DFT results

Task: estimate the r²SCAN linear response result for hexagonal NiSe [P63/mmc].
Answer: linear-response Curie–Weiss temperature ΘCW -571 K, magnon velocity from linear response 112.7 km/s and Néel temperature in the mean-field approximation (linear response) 729 K